Calculated properties

At the r²SCAN level, a (211)-oriented surface of Ca₃ZnO (calcium zinc oxide) (space group No. 221) shows a γ_surf of 0.80 J/m2.
At the r²SCAN level, ScLiTeS₄ (space group No. 74) shows an E(VB) − E(VB−1) of 0.30 eV.
At the r²SCAN level, La3BeScS7 (space group P63) (at 600 K) shows a 3rd-order/2nd-order force ratio in percent for thermal displacements with classical statistics of 24, a percentage share of four-phonon interactions in the scattering of heat-conducting phonons of 10 and a 100 × κ_C/(κ_P + κ_C) of 27.
According to HSE06 + SOC, conduction electrons in LaAgO₂ (lanthanum silver oxide) (space group No. 166) has a max. power factor/τ (T = 300 K) of 15 ×10¹⁰ W/(m K² s), a max. power factor/τ (T = 600 K) of 38 ×10¹⁰ W/(m K² s) and a max. power factor/τ (T = 900 K) of 60 ×10¹⁰ W/(m K² s).
At the r2SCANh level, PtGe₁₁O₂₄ (space group No. 15) shows a calculated band gap including spin-orbit coupling of 3.35 eV, a theoretical density of 6.94 g/cm3 and a ΔE vs. competing phases of 41 meV/atom.
According to HSE, Al-site Mg adjacent to a vacancy on the Al sublattice in wurtzite AlN (space group No. 186) (remark: Mg_Al–v_Al can rearrange into a lower defect; another spin is within 0.1 eV) has a total magnetic moment in charge state 0 of 2 μB and a total magnetic moment in charge state -1 of 3 μB.
According to MVS, TaHfTeSSe₂ (space group No. 6) has a calculated E_gap of 0.00 eV.
According to HSE06 + SOC, BaP10 (space group Cmc21) has an intrinsic conductivity normalised by the relaxation time τ at 900 K of 7.4e-05 ×10¹⁸ per Ω m s.